Ba2MgAs2 [Ibam, no. 72] by r2SCAN+rVV10 → modulus of rigidity (G) 19.0 GPa, elastic modulus 49.4 GPa, transverse contraction ratio 0.30, mass per unit volume 4.70 g/cm^3, inverse volume compressibility 41.4 GPa, universal anisotropic index 0.43